Calculated properties

PTaO4 in Cmmm | PBE | cell volume V (12 atoms): 137.1 Å³
KI in Fm-3m | PBEsol | cell volume V: 345.2 Å³ | number of formula units Z: 4
NbP4 in C2/c | HSE06 | cell volume V: 341.8 Å³ | number of atoms in the cell: 20
monoclinic C$_{10}$H$_{9}$N in P2$_{1}$/c | r2SCAN+rVV10 | cell volume V (80 atoms): 715.2 Å³
alpha-zirconium monosilicide | PBEsol | cell volume V: 138.5 Å³ | number of formula units Z: 4
monoclinic AgAl$_{5}$ in C2/m | MACE-MPA-0 (machine-learned potential) | cell volume V (Z = 2): 199.7 Å³ | volume per atom: 16.64 Å³
CoCl3 in C2/m | rev-vdW-DF2 | cell volume V: 316.9 Å³ | number of formula units Z: 4 | volume per atom: 19.80 Å³
rhombohedral tripotassium hexafluorogallate in R-3 | r²SCAN | cell volume V (hexagonal axes): 485.1 Å³ | number of atoms in the cell: 30
monoclinic NiO$_{8}$Ta$_{2}$Zn$_{2}$ in C2/c | r2SCAN+U | cell volume V (Z = 4): 576.2 Å³
Pb2SSe in R3m | PET-OMat-S (machine-learned potential) (remark: doubtful: it relaxed to a cell whose proportions differ from the given one's by over 8%) | cell volume V (hexagonal axes): 448.6 Å³ | number of atoms in the cell: 12 | volume per atom: 37.38 Å³
orthorhombic BiCoCuIn in Pmn2$_{1}$ | LDA | cell volume V: 135.4 Å³ | number of atoms in the cell: 8 | volume per atom: 16.93 Å³
ZrTiSi2 in Pmn21 | SevenNet-l3i5 (machine-learned potential) | cell volume V: 131.8 Å³ | number of formula units Z: 2
KAgSnCl6 in P312 | r²SCAN | cell volume V (Z = 1): 269.7 Å³
orthorhombic MgO$_{5}$SrTb$_{2}$ in Immm | r²SCAN | cell volume V (18 atoms): 241.4 Å³
cubic F$_{6}$MoNaTl$_{2}$ in Fm-3m | r2SCAN+rVV10 | cell volume V (40 atoms): 621.4 Å³
orthorhombic Cd$_{2}$Cs$_{2}$Se$_{5}$TeY$_{2}$ in Amm2 | PET-OMat-S+D3(BJ) (machine-learned potential) | cell volume V (24 atoms): 776.2 Å³
orthorhombic OTeY in Cmce | SevenNet-0 (machine-learned potential) | cell volume V (24 atoms): 507.7 Å³
Ba2Sr2N2FBr in P2/m | PBEsol | cell volume V: 373.1 Å³ | number of formula units Z: 2
monoclinic AlAs$_{2}$Ga$_{2}$P in Cm | vdW-DF-cx | cell volume V (12 atoms): 271.6 Å³ | volume per atom: 22.63 Å³
cubic AlAu$_{2}$Y in Fm-3m | HSE06 | cell volume V (Z = 4): 313.2 Å³
cubic Co$_{2}$Ru in Fd-3m | r²SCAN | cell volume V: 288.7 Å³ | number of atoms in the cell: 24
Fr2AgPS4 in P-1 | r2SCAN+rVV10 | cell volume V: 477.3 Å³ | number of atoms in the cell: 16 | volume per atom: 29.83 Å³
cubic lutetium disilicate in Fd-3m | r²SCAN | cell volume V: 860.4 Å³ | number of atoms in the cell: 88
C15 HfV$_{2}$ | r²SCAN | cell volume V: 387.5 Å³ | number of formula units Z: 8 | volume per atom: 16.15 Å³
tetragonal O$_{4}$ReRu in P-42$_{1}$m | r²SCAN | cell volume V (Z = 2): 128.0 Å³ | volume per atom: 10.67 Å³
tetragonal GeMgTe$_{2}$ in P4/mmm | r²SCAN | cell volume V (4 atoms): 105.8 Å³ | volume per atom: 26.46 Å³
orthorhombic Ag$_{2}$AuBi$_{2}$ in Cmce | r²SCAN | cell volume V: 471.2 Å³ | number of atoms in the cell: 20
SiSe in Cmc21 | LDA | cell volume V (8 atoms): 182.5 Å³
Ra2AuInO4 in P4/mmm | PBEsol | cell volume V (8 atoms): 149.8 Å³
trigonal B$_{5}$CK in P3$_{1}$ | r²SCAN | cell volume V: 209.6 Å³ | number of formula units Z: 3
rhombohedral In$_{3}$O$_{6}$Sc in R-3 | MACE-MPA-0 (machine-learned potential) | cell volume V (hexagonal axes, Z = 6): 798.6 Å³
rhombohedral ordered InP$_{0.5}$Sb$_{0.5}$ in R3m | PET-OMat-S (machine-learned potential) | cell volume V (hexagonal axes, 12 atoms): 376.3 Å³ | volume per atom: 31.36 Å³